DFT results

Zr₂CS MAX phase (space group P6₃/mmc), neutral Va_C, 32-atom supercell, referenced to the pure elements | DFT-PBEsol | defect formation enthalpy ΔHf: 3.07 eV
AgCu₃ (space group P4/mmm), neutral Va_Cu (next to 12 Cu), in the copper-rich limit, using a cell of 32 atoms | r²SCAN+SOC | defect formation enthalpy ΔHf: 1.07 eV
La2Ir4CuSi3 (space group P-4m2), neutral Ir vacancy (site 2 of 3), 30-atom cell, from the pure elements | DFT-HSE06 (remark: doubtful: it includes the strain energy of another functional's geometry) | defect formation enthalpy ΔHf: 2.97 eV
AlSiCN (space group P3m1), neutral N vacancy, N-rich | DFT-r2SCAN | defect formation enthalpy ΔHf: 6.16 eV
Cu2AsO4 (space group I41/amd), neutral Cu vacancy, 28-atom cell, from the pure elements | DFT-r2SCAN | defect formation enthalpy ΔHf: -0.08 eV
Mg2RhBiO6 (space group R3), neutral Bi-on-Mg antisite (site 2 of 2), 40-atom cell, from the pure elements | SevenNet-0+D3(BJ) (machine-learned potential) | defect formation enthalpy ΔHf: 2.92 eV
Y₂PbTe₄ (space group P1̄), neutral Va_Te (5-fold site), 35-atom supercell, referenced to the pure elements | MACE-MPA-0+D3(BJ) (machine-learned potential) | defect formation enthalpy ΔHf: 2.73 eV
MgLa₉Sn₂ (space group P4/mmm), neutral Va_Sn, 24-atom supercell, referenced to the pure elements | DFT-PBEsol | defect formation enthalpy ΔHf: 3.87 eV
InAl₅P₃As₃ (space group P3m1), neutral In_Al (site 3 of 5), 36-atom supercell, referenced to the pure elements | PET-OMat-S (machine-learned potential) | defect formation enthalpy ΔHf: 0.96 eV
ScHf₃Ir₁₂ (space group P4/mmm), neutral Hᵢ, 32-atom supercell, referenced to the pure elements | DFT-PBEsol | defect formation enthalpy ΔHf: -0.26 eV
VCrPd₁₄ (space group P4/mmm), neutral Va_Pd (site 3 of 5), 32-atom supercell, referenced to the pure elements | DFT-PBEsol (remark: doubtful) | defect formation enthalpy ΔHf: 1.82 eV